DFT results

We ran r2SCAN+rVV10 on Na2PbPuSe4 (sodium lead plutonium selenide) in P2/m and found that its Pb-site Vzz is 2.25 ×10²¹ V/m² and its EFG asymmetry parameter η at the Pb site is 0.51.

We ran r2SCAN+rVV10 shifted to the HSE06 gap on C6H9N3O2 in P21 and found that its direct absorption onset at α = 1 μm⁻¹ is 5.67 eV, its calculated absorption threshold measured from the band-gap energy is 0.06 eV, its direct absorption onset at α = 10 μm⁻¹ is 5.76 eV, its coefficient of direct absorption for 589 nm light is 0.00 per μm and its theoretical maximum power conversion efficiency of a 0.5 μm thick solar cell from direct absorption is 0.0 %.

We ran r2SCAN on Sc2HfRh3 in P4/mmm and found that its ε1 at 633 nm is -3.5 and its imaginary part of the dielectric constant at a wavelength of 633 nm is 10.

We ran r2SCAN on the (100) surface of SrLaGaO4 in I4mm (3.8 Å film) and found that its surface IP is 4.7 eV.

When FeVF6 (iron vanadium fluoride) in R-3 (at 600 K) is calculated with r2SCAN+U, the third- to second-order force ratio F3/F2 in percent at classical thermal displacements is 28, the four-phonon percentage of the total scattering rate of heat-carrying phonons is 17 and the 100 × κC/(κP + κC) is 19.

We ran r2SCAN+rVV10 on HfRuCoP2 (hafnium ruthenium cobalt phosphide) in I-4m2 and found that its density of states N(E) averaged over approximately EF ± 0.2 eV is 0.397 states/eV per atom.

We ran SCAN+rVV10 on MoTe2 (molybdenum telluride) in P63mc (on the lattice of ZrTe2) and found that its density of states N(E) averaged over approximately EF ± 0.2 eV is 0.788 states/eV per atom.

We ran HSE06 on Pb5GeO8 in P-1 (+2% biaxial strain in the (001) plane, other dimensions held) and found that its calculated bandgap is 3.3 eV.

We ran r2SCAN+U on CoMnAlO4 in P4122 and found that its E_hull is 68 meV atom⁻¹ and its mass per unit volume is 4.94 g/cc.

We ran r2SCAN on Al2VS4 (aluminum vanadium sulfide) in C2/m and found that its elastic modulus c11 is 129 GPa, its elastic modulus c12 is 55.1 GPa, its elastic modulus c13 is 44.8 GPa, its elastic modulus c22 is 164 GPa, its elastic modulus c23 is 39.2 GPa and its elastic modulus c33 is 193 GPa.

We ran r2SCAN on EuRuGe (europium ruthenium germanide) in P4/nmm and found that its absorptive part of the interband relative permittivity at 3 eV is 11 and its absorptive part of the interband relative permittivity at 5 eV is 8.1.

When AgFeGe2O6 in C2/c is calculated with r2SCAN+U, the V/N is 12 A^3/atom.

When intermetallic Ti4IrPd in P4/mmm is calculated with r2SCAN, the R(450 nm) is 56 %, the R(550 nm) is 60 %, the R(633 nm) is 58 % and the R(650 nm) is 58 %.

When MgAu6Ge (magnesium gold germanide) in I4/mmm is calculated with r2SCAN, the total DOS at the Fermi energy calculated with SOC is 0.33 per eV per atom.

We ran r2SCAN on intermetallic Hf3Ir2Au3 in P-62m and found that its NN Hf–Ir separation is 2.72 Å and its shortest Au–Au distance is 2.88 Å.

We ran r2SCAN with HSE06 band edges on Ba on Mg's site in Ba2Mg3F10 in C2/m (site 4i at 0.43 0 0.55, in the growth that favours it most) and found that its charge-state -1 formation energy (EF at the VB maximum) is 12.12 eV and its charge-state -2 formation energy (EF at the VB maximum) is 21.85 eV.

We ran r2SCAN on Mg2Be3(PO4)3(OH)·6H2O in P63 and found that its valence-band hole effective mass within the ab plane is 25 m0 and its hole effective mass along the c axis is 30 m0.

We ran TM on the point defect Pd_V in body-centered cubic V (1 in 32) (remark: doubtful: it includes the strain energy of another functional's geometry) and found that its substitution energy is -0.9 eV.

When Hf2Pt9Cd in P4/mmm is calculated with r2SCAN, the mass per unit volume is 19.18 g/cc, the energy above the lowest-energy combination of other phases is 0 meV atom⁻¹, the atomization energy per atom is 6.29 eV/atom and the total DOS at the Fermi energy is 0.61 per eV per atom.

We ran HSE06 on B4 MgS and found that its calculated direct band gap is 4.57 eV.

We ran GW (G₀W₀@r2SCAN) on ordered Ga0.875Al0.125Te0.125Se0.875 in P3m1 (at 4 GPa) and found that its calculated bandgap is 1.3 eV.

We ran r2SCAN+D3(BJ) on C5H6N2O4 in P-1 (at 6 GPa) and found that its a-axis lattice constant is 3.210 Å, its b lattice parameter is 9.424 Å, its unit-cell parameter c is 9.635 Å, its mass per unit volume is 2.050 g/cc and its average nearest-neighbour interatomic distance is 1.102 Å.

When CB electrons in Ba2LaTaO6 (barium lanthanum tantalum oxide) in C2/m is calculated with HSE06 + SOC, the thermopower S with 1e+18 carriers/cm³ at 900 K is -727 μV K⁻¹, the thermopower S with 1e+19 carriers/cm³ at 900 K is -529 μV K⁻¹, the thermopower S with 1e+20 carriers/cm³ at 900 K is -333 μV K⁻¹ and the thermopower S with 1e+21 carriers/cm³ at 900 K is -158 μV K⁻¹.

When the (0001) surface of Cs2NaPt3IrTe6 in R-3m is calculated with r2SCAN+rVV10, the surface IP is 2.8 eV.

We ran r2SCAN on Ca2CmSbO6 in Pc and found that its Sb 5p orbital occupancy per atom is 1.0, its antimony 5p band centre (filled states only, valence band top at zero) is -4.51 eV, its O 2p orbital occupancy per atom is 5.1 and its oxygen 2p band centre (filled states only, valence band top at zero) is -2.24 eV.

When Cu9SbAs2S12 in I-42m is calculated with r2SCAN + SOC (remark: The undoped crystal's own electrons and holes change the coefficient by 10 μV/K or more up to 10²⁰ per cm³ at 300 K, up to 10²⁰ at 600 K and up to 10²¹ at 900 K, and the second set's often at heavier doping and lower temperature too. Those values hang on the overlap, and on giving electrons and holes the same relaxation time. r2SCAN can close a real gap. HSE06 gives these bands a gap of 0.62 eV), the relaxation-time-normalized electrical conductivity of the undoped crystal at 300 K is 5.6 ×10¹⁸ per Ω m s, the relaxation-time-normalized electrical conductivity of the undoped crystal at 600 K is 9.9 ×10¹⁸ per Ω m s and the relaxation-time-normalized electrical conductivity of the undoped crystal at 900 K is 15 ×10¹⁸ per Ω m s.

We ran HSE06 on amorphous As27Ge12Sb5Se56 (remark: a learned potential made the glass) and found that its calculated band gap excluding tail states is 2.125 eV.

We ran r2SCAN+U on MgNiF5 (magnesium nickel fluoride) in P21/c (at 300 K) and found that its median mean free path of heat carriers is 22 nm, its median heat-carrier speed is 3.0 km s⁻¹ and its median lifetime of the phonons responsible for heat conduction is 6.0 ps.

We ran r2SCAN+rVV10 with HSE06 band edges on the point defect Cr_Zn in zinc blende ZnTe (in the growth that favours it most) (remark: further charges may be stable) and found that its defect formation energy at mid-gap is 0.91 eV.

We ran r2SCAN+rVV10 on Ir(111) on a LaTe(100) substrate and found that its work of separation per unit area is 2.61 J m-2, its shortest interfacial contact distance is 2.72 Å and its Φ(Ir) − Φ(LaTe) is 2.83 eV.

We ran r2SCAN and r2SCAN+rVV10 on Na2CdSnS4 (sodium cadmium tin sulfide) in I-4 and found that its εs is 8.

When Fr2AmO2F4 in C2/m is calculated with r2SCAN, the unsigned on-site spin magnetic moment (Am, w/ SOC) is 2.45 μ_B, the unsigned on-site spin magnetic moment (O, w/ SOC) is 0.15 μ_B and the net spin magnetic moment including spin–orbit interaction is 2.87 μB per formula unit.